{"compound": "θ-Al₂O₃", "system": "interstitial indium (Inᵢ) diffusion, charge state +3", "method": "hybrid DFT (HSE06)", "remark": "The r2SCAN search in the smaller supercell gave a path whose top lies 0.5 eV above this path's highest saddle in that same cell; In r2SCAN a form with the displaced host atom further from the guest, or the host further rearranged, lies up to 0.5 eV below the lowest compact form; The r2SCAN search in 100 sites also met a path whose top is at only about 0.8 eV", "E_mig along [0 1 0] [eV]": 1.07}
{"compound": "Si", "system": "interstitial nitrogen (Nᵢ) diffusion, charge state -1", "method": "DFT (r2SCAN)", "3D migration barrier [eV]": 0.46}
{"compound": "AlN", "system": "interstitial sulfur (Sᵢ) diffusion, charge state -2", "method": "RPA+ on r2SCAN's orbitals", "remark": "r2SCAN's barrier changed by +0.35 eV from the smaller supercell to the larger, so it may not be converged in the cell's size; this method missed its lab check", "energy barrier for diffusion within the (0 0 1) plane [eV]": 1.19}
{"compound": "β-Si₃N₄", "system": "interstitial antimony (Sbᵢ) diffusion, charge state -1", "method": "hybrid DFT (HSE06)", "E_mig along [0 0 1] [eV]": 0.02}
{"compound": "ZnO", "system": "interstitial zirconium (Zrᵢ) diffusion, charge state +4", "method": "RPA+ on HSE06's orbitals", "remark": "In r2SCAN another form that isn't compact lies up to 0.4 eV below the one that the barrier counts from; this method missed its lab check", "energy barrier for diffusion within the (0 0 1) plane [eV]": 1.47}
{"compound": "GaP", "system": "interstitial nitrogen (Nᵢ) diffusion, charge state 0, unpaired electrons: 1", "method": "hybrid DFT (HSE06)", "3D migration barrier [eV]": 1.44}
{"compound": "diamond-cubic C", "system": "interstitial hafnium (Hfᵢ) diffusion, charge state +1, unpaired electrons: 1", "method": "DFT (r2SCAN)", "remark": "In r2SCAN a form with the displaced host atom further from the guest, or the host further rearranged, lies up to 1.2 eV below the lowest compact form", "3D migration barrier [eV]": 2.49}
{"compound": "bulk 2H-MoS₂", "system": "interstitial cobalt (Coᵢ) diffusion, charge state +1, unpaired electrons: 2", "method": "DFT (r2SCAN)", "remark": "this method missed its lab check", "energy barrier for diffusion within the (0 0 1) plane [eV]": 0.50}
{"compound": "CdTe", "system": "interstitial indium (Inᵢ) diffusion, charge state +3", "method": "hybrid DFT (HSE06)", "remark": "In r2SCAN a form with the displaced host atom further from the guest, or the host further rearranged, lies up to 0.6 eV below the lowest compact form; this method missed its lab check", "3D migration barrier [eV]": 0.96}
{"compound": "zircon-type ZrSiO₄", "system": "interstitial sulfur (Sᵢ) diffusion, charge state +2", "method": "hybrid DFT (HSE06)", "E_mig along [0 0 1] [eV]": 1.63}
{"compound": "α-quartz GeO₂", "system": "interstitial palladium (Pdᵢ) diffusion, charge state 0", "method": "RPA+ on HSE06's orbitals", "remark": "this method missed its lab check", "migration energy E_m parallel to [0 0 1] [eV]": 0.37}
{"compound": "Cu₂SrO₂", "space_group": "I4₁/amd", "system": "interstitial copper (Cuᵢ) diffusion, ion charge: 1, path: the easiest", "method": "HSE06 on a learned potential's paths", "migration barrier [eV]": 0.04}